First-principles data

formula  symmetry  functional  result
Sc6Se3TeO2  C2/m  SevenNet-l3i5 (machine-learned potential)  unit cell volume (Z = 2) 431.7 Å³
PbCdTe2  P3m1  PET-OMat-S (machine-learned potential)  unit cell volume 168.6 Å³; number of formula units Z 1
MgTi2C  P6_3/mmc  MACE-MPA-0 (machine-learned potential)  unit cell volume 119.4 Å³; number of atoms in the cell 8
ordered Ba0.5SrCa0.5SnTiO6  R3m  MACE-MPA-0 (machine-learned potential)  unit cell volume (hexagonal axes) 791.6 Å³; number of atoms in the cell 60
Ag2MgGeS2Se2  Fmm2  HSE06 hybrid DFT  unit cell volume 774.3 Å³; number of atoms in the cell 32; volume per atom 24.20 Å³
PbGe  P6_3mc  PET-MAD-S 1.6 (machine-learned potential)  unit cell volume (Z = 2) 128.9 Å³
Pb2In  I4/mmm  PBE+D3(BJ)  unit cell volume (Z = 2) 179.2 Å³
Al3N2As  I-4m2  r2SCAN-L  unit cell volume (Z = 2) 163.6 Å³
GdAl2GaO6  Cm  MACE-MPA-0 (machine-learned potential)  unit cell volume 238.5 Å³; number of atoms in the cell 20
CoCuAl2  Fm-3m  r2SCAN+rVV10  unit cell volume 191.6 Å³; number of formula units Z 4
Ba5CuC2O2  Pm  r2SCAN meta-GGA  unit cell volume 1745 Å³; number of formula units Z 6
Ca2TeSe  P63/mmc  r2SCAN+rVV10  unit cell volume 232.2 Å³; number of formula units Z 2
BaSrZnTeO6  Cm  SevenNet-0 (machine-learned potential)  unit cell volume (Z = 2) 272.0 Å³
SrAg2GeS4  I222  DFT (PBEsol)  unit cell volume 347.8 Å³; number of formula units Z 2; volume per atom 21.74 Å³
Cd2MgSeTe2  C2  optB88-vdW  unit cell volume 340.2 Å³; number of formula units Z 2
Sr4LaMg5  P4/mmm  r2SCAN meta-GGA  unit cell volume (Z = 1) 358.4 Å³